First-principles data

threefold-coordinated oxygen vacancy adjacent to Sn and Zr in polar HfO2 at Δμ(O) = −3 eV by VASP (PBEsol, Makov-Payne) -> depth of the first electron 2.71 eV, optical depth of the first electron 3.87 eV, binding energy 0.155 eV